Calculated properties

Within DFT-r2SCAN, YMg<sub>2</sub>Ag<sub>3</sub> (space group P4/mmm) is found to have a CIELAB lightness L* of 85, an a* value of -2, a b* value of 12 and a CIE 1976 a,b chroma of 12.
Ni3GeS (space group Pmc21) was studied in DFT-r2SCAN, where its CIELAB lightness L* equals 78, its a* value equals -2, its b* value equals 2 and its CIE 1976 a,b chroma equals 2.
Ti<sub>3</sub>Ru<sub>2</sub> (space group P4/mmm) was studied in DFT-r2SCAN, where its CIELAB lightness L* equals 81, its a* value equals 0.00, its b* value equals 0.00 and its CIE 1976 a,b chroma equals 0.00.
Lu<sub>4</sub>Rh<sub>7</sub>Ge<sub>6</sub> (space group Im-3m) was studied in DFT-r2SCAN, where its CIELAB lightness L* equals 80, its a* value equals -4, its b* value equals 9 and its CIE 1976 a,b chroma equals 9.
RhPt<sub>2</sub>Ge<sub>3</sub> (space group R-3c) was studied in DFT-r2SCAN, where its CIELAB lightness L* equals 79, its a* value equals 2, its b* value equals 1 and its CIE 1976 a,b chroma equals 2.
La<sub>4</sub>Pd<sub>5</sub>Pt<sub>2</sub> (space group P2/m) was studied in DFT-r2SCAN, where its CIELAB lightness L* equals 73, its a* value equals -1, its b* value equals 0.00 and its CIE 1976 a,b chroma equals 1.
Rh<sub>2</sub>AuAl<sub>3</sub> (space group P4/mmm) was studied in DFT-r2SCAN, where its CIELAB lightness L* equals 75, its a* value equals 7, its b* value equals 3 and its CIE 1976 a,b chroma equals 7.
Within DFT-r2SCAN, V6RhAu (space group Pm-3) is found to have a CIELAB lightness L* of 85, an a* value of -2, a b* value of 5 and a CIE 1976 a,b chroma of 6.
La<sub>2</sub>Ru<sub>2</sub>Ir<sub>3</sub>B<sub>4</sub> (space group Fmmm) was studied in DFT-r2SCAN, where its CIELAB lightness L* equals 75, its a* value equals -1, its b* value equals 1 and its CIE 1976 a,b chroma equals 1.
Y2CuAl3 (space group P63/mmc) was studied in DFT-r2SCAN, where its CIELAB lightness L* equals 78, its a* value equals -2, its b* value equals 1 and its CIE 1976 a,b chroma equals 2.
Within DFT-r2SCAN, Zr<sub>5</sub>Ge<sub>3</sub>B (space group P6<sub>3</sub>/mcm) is found to have a CIELAB lightness L* of 76, an a* value of -3, a b* value of 1 and a CIE 1976 a,b chroma of 3.
Within DFT-r2SCAN, Y2RuSn2 (space group Ibam) is found to have a CIELAB lightness L* of 73, an a* value of 2, a b* value of 3 and a CIE 1976 a,b chroma of 3.
NbGe<sub>2</sub> (space group P6<sub>2</sub>22) was studied in DFT-r2SCAN, where its CIELAB lightness L* equals 81, its a* value equals 1, its b* value equals 1 and its CIE 1976 a,b chroma equals 1.
Ba<sub>2</sub>Mg<sub>15</sub>Zn<sub>2</sub> (space group R-3m) was studied in DFT-r2SCAN, where its CIELAB lightness L* equals 91, its a* value equals 1, its b* value equals 1 and its CIE 1976 a,b chroma equals 1.
HfNbMo (space group Amm2) was studied in DFT-r2SCAN, where its CIELAB lightness L* equals 83, its a* value equals 1, its b* value equals 3 and its CIE 1976 a,b chroma equals 3.
Within DFT-r2SCAN, HfCrGe (space group I4/mmm) is found to have a CIELAB lightness L* of 75, an a* value of 5, a b* value of 4 and a CIE 1976 a,b chroma of 6.
Sc2Fe3Ru (space group P63/mmc) was studied in DFT-r2SCAN, where its CIELAB lightness L* equals 78, its a* value equals 2, its b* value equals 3 and its CIE 1976 a,b chroma equals 3.
Within DFT-r2SCAN, Yb<sub>2</sub>PtGe<sub>6</sub> (space group Amm2) is found to have a CIELAB lightness L* of 80, an a* value of 1, a b* value of 5 and a CIE 1976 a,b chroma of 5.
TiW2Si6 (space group C222) was studied in DFT-r2SCAN, where its CIELAB lightness L* equals 77, its a* value equals 0.00, its b* value equals 1 and its CIE 1976 a,b chroma equals 1.
Ca2Pt4Ga3Bi (space group P-4m2) was studied in DFT-r2SCAN, where its CIELAB lightness L* equals 83, its a* value equals -1, its b* value equals 12 and its CIE 1976 a,b chroma equals 12.
BaRh<sub>2</sub>Cu (space group R-3m) was studied in DFT-r2SCAN, where its CIELAB lightness L* equals 79, its a* value equals -3, its b* value equals 0.00 and its CIE 1976 a,b chroma equals 3.
MgTi<sub>4</sub>GaN<sub>2</sub> (space group P-6m2) was studied in DFT-r2SCAN, where its CIELAB lightness L* equals 76, its a* value equals -5, its b* value equals 3 and its CIE 1976 a,b chroma equals 5.
Within DFT-r2SCAN, W2Ir5Pd (space group Amm2) is found to have a CIELAB lightness L* of 81, an a* value of 0.00, a b* value of -1 and a CIE 1976 a,b chroma of 1.
YAuIn<sub>3</sub> (space group I4mm) was studied in DFT-r2SCAN, where its CIELAB lightness L* equals 83, its a* value equals 0.00, its b* value equals -2 and its CIE 1976 a,b chroma equals 2.